Compound & Symmetry & Case & Functional & Average volume per atom [Å³ per atom] \\
\hline
Ba3SrTi2Re2O12 & Pn-3m & - & r2SCANh & 12.7 \\
In3W2O10 & I222 & - & DFT-r2SCAN & 13.0 \\
Na7TaMo4Tc3O24 & P1 & - & r2SCAN+U & 11.5 \\
HfP$_2$S$_6$ & Fdd2 & - & r2SCAN+rVV10 & 26.1 \\
LaPd$_2$Al & R$\bar{3}$m & - & DFT-PBEsol & 20.2 \\
Ta$_2$WTiC$_4$ & I$\bar{4}$m2 & - & PET-MAD-S 1.6 (machine-learned potential) & 10.7 \\
Mo$_{1.5}$V$_{1.5}$B$_2$ & P4/mbm & random solid solution & DFT-r2SCAN & 10.6 \\
ScMg3Au2 & Pmc21 & - & DFT-r2SCAN & 19.8 \\